First-principles data

Crystal & Space group & Method & Main peak position of the TDDFT energy-loss function [eV] \\
\hline
wurtzite-stannite copper zinc silicon sulfide & - & time-dependent r²SCAN & 19.7 \\
cubic Li-Ir-Al compound LiIrAl2 & Fm-3m & time-dependent r²SCAN & 19.4 \\